Computed values

When PtAg (R-3m) (on the lattice of PtCu) is calculated with r²SCAN, the mean density of states in a window of roughly ±0.2 eV centred on EF is 0.333 states/eV per atom and the mean Fermi speed is 9.282 10⁵ m/s.

We ran PBEsol on TaNbN2 (P-3m1) and found that its lowest optical phonon frequency at Γ (imaginary shown as negative) is 104.4 1/cm, its phonon contribution to the basal-plane electrical resistivity at 300 K is 19.94 μΩ-cm, its c-axis electron-phonon resistivity at 300 K is 16.62 μΩ-cm, its total EPC strength λ is 0.191 and its electron mean free path at 300 K is 13.93 nm.

We ran PBEsol on diamond (carbon) ((001) plane strained biaxially by +2%, remaining dimensions unchanged) (remark: without LO-TO splitting) and found that its top zone-centre optical mode is 1265 1/cm. In experiments on unstrained C (diamond, Fd-3m), the highest zone-centre phonon is 1332 cm⁻¹ (single crystal, T2g, Raman).

We ran RPBE against the same mixture on CaCuAs (P63/mmc, no. 194) (compare: mixture) and found that its RPBE energy relative to the mixture of competing phases is -85 meV per atom.

When dibarium nitride (R-3m, no. 166) (+2.4% equibiaxial strain in (0001)) is calculated with revPBE, the mean density of states in a window of roughly ±0.2 eV centred on EF is 0.548 states/eV per atom and the mean Fermi speed is 3.006 10⁵ m/s.

We ran r2SCAN+D4 on 2H-cadmium diiodide (P-3m1, no. 164) and found that its magnetic moment is 0.0 Bohr magnetons per atom.

We ran GLLB-SC on famatinite In0.25Ga0.75As and found that its computed bandgap is 0.6 eV. In experiments on In0.25Ga0.75As (alloy, F-43m), the band gap is 1.18 eV (film, strained on GaAs, optical measurement).

We ran r²SCAN on rubidium iodate (R3m, no. 160) and found that its ρ_calc is 4.62 g cm⁻³, its signed distance to the hull of all other phases (positive above) is -115 meV per atom and its cohesive energy (E_coh) is 3.11 eV per atom. In the lab, it shows a density of 4.56 g/cm³.

We ran PBE on Hf5GaSb3 (P63/mcm) and found that its formation energy from the elements is -0.5 eV per atom.

We ran r²SCAN on NaZrS2 (R-3m, no. 166) and found that its ωp,mid/ωp,max (principal values) is 1, its average interband ε2 from 800 to 2500 nm is 0.2, its ⟨σ_abs⟩/V over the 700–1350 nm band for a small sphere in H₂O is 24.5 μm² per μm³ and its ⟨σ_abs⟩/V over the 400–700 nm band for a small sphere in H₂O is 5.9 μm² per μm³.

We ran r2SCAN+rVV10 on Mg(O2)2 (I4/mmm) and found that its formation energy from the elements is -0.9 eV per atom.

We ran VASP (PBE+U) on Ca in 250 nm of Ga21In15N36, doped to 3e16 cm⁻³ and found that its defect level above the VBM is 0.4558 eV, its OCV is 1.49 V and its log10 of the dark current density is -26.2 A/cm².